HfTiAl2 [No. 65] was studied in PBEsol, where its conventional cell volume equals 136.4 Å³ and its number of formula units Z equals 2. CuAgGa4 [No. 123] was studied in r2SCAN, where its conventional cell volume equals 104.9 Å³ and its number of atoms in the cell equals 6. Within BEEF-vdW, BaZn2Si [No. 194] is found to have a unit-cell volume of 194.4 Å³ and a number of formula units Z of 2. Within HSE06, SrPd4O8 [No. 166] is found to have a unit cell volume (hexagonal axes) of 587.4 Å³ and a number of atoms in the cell of 39. Tl2InBr3 [Cmcm] was studied in r2SCAN+rVV10, where its volume of the unit cell equals 776.6 Å³, its number of formula units Z equals 4 and its volume per atom equals 32.36 Å³. FeB-type HfSi [Pnma] was studied in PBE, where its unit cell volume equals 137.5 Å³ and its number of atoms in the cell equals 8. Within LDA, InGaZnO4 [Cm] is found to have a cell volume (Z = 2) of 159.2 Å³. Ag6AuIn [No. 187] was studied in r2SCAN, where its unit cell volume (Z = 1) equals 142.5 Å³ and its volume per atom equals 17.81 Å³. Ba3Mg7Pt4 [No. 12] was studied in r2SCAN, where its cell volume (28 atoms) equals 682.6 Å³. Hg2FeWO6 [No. 2] was studied in r2SCAN+U, where its cell volume V (Z = 2) equals 334.6 Å³. Within LDA, chalcopyrite CuGaSe2 [No. 122] is found to have a unit cell volume (16 atoms) of 332.3 Å³. Within r2SCAN, TiMoAl2 [No. 139] is found to have a volume of the conventional unit cell (Z = 2) of 123.4 Å³. ZrTiAl4 [No. 186] was studied in r2SCAN, where its conventional cell volume equals 200.6 Å³ and its number of atoms in the cell equals 12. K2LuZn3Ge3 [No. 156] was studied in r2SCAN, where its conventional cell volume equals 221.7 Å³ and its number of atoms in the cell equals 9. Within r2SCAN, K2BeO2 [No. 14] is found to have a cell volume (20 atoms) of 317.7 Å³. Within r2SCAN+D3(BJ), SbF3 [No. 40] is found to have a cell volume of 244.4 Å³ and a number of formula units Z of 4. Within LDA, wurtzite AlSb is found to have a unit cell volume (Z = 2) of 113.5 Å³. B19 VPt [No. 51] was studied in PBEsol, where its conventional cell volume equals 55.14 Å³ and its number of formula units Z equals 2. Within PBEsol, Sr2PtGaGe2 [No. 187] is found to have a cell volume (12 atoms) of 289.3 Å³. Within r2SCAN, TiNb2Mo4Al [No. 166] is found to have a cell volume (hexagonal axes, 24 atoms) of 385.8 Å³. Within SevenNet-l3i5 (machine-learned potential), Rh2Au3Zn4 [No. 164] is found to have a cell volume V of 137.1 Å³ and a number of atoms in the cell of 9. TlScZr2O6 [Amm2] was studied in PBE, where its unit-cell volume equals 408.8 Å³ and its number of atoms in the cell equals 20. TaVPd2Si4 [P4/mmm] was studied in PBEsol, where its unit cell volume (Z = 1) equals 109.3 Å³ and its volume per atom equals 13.67 Å³. Co4ZnGa3 [R-3m] was studied in PBEsol, where its unit cell volume (hexagonal axes) equals 273.2 Å³, its number of atoms in the cell equals 24 and its volume per atom equals 11.38 Å³. beta-FeSO4 was studied in optB88-vdW, where its conventional cell volume (Z = 4) equals 285.6 Å³. Y4RuPt [C2/c] was studied in r2SCAN, where its cell volume equals 614.6 Å³ and its number of formula units Z equals 4. Within PET-OMAD-S (machine-learned potential), Mg4TeSe3 [No. 215] is found to have a conventional cell volume (8 atoms) of 222.7 Å³. D022 NbPd3 [No. 139] was studied in PBEsol, where its conventional cell volume equals 120.0 Å³ and its number of atoms in the cell equals 8. Hf3Ga2 [P4/mbm] was studied in PET-OMAD-S (machine-learned potential), where its unit cell volume equals 188.1 Å³ and its number of atoms in the cell equals 10. Within r2SCAN, B20 MnSi (remark: doubtful) is found to have a unit cell volume of 95.14 Å³ and a number of formula units Z of 4. sc As was studied in LDA, where its unit cell volume equals 19.16 Å³ and its number of atoms in the cell equals 1. Within r2SCAN, YMgAg [Pnma] is found to have a unit cell volume of 280.6 Å³, a number of formula units Z of 4 and a volume per atom of 23.38 Å³.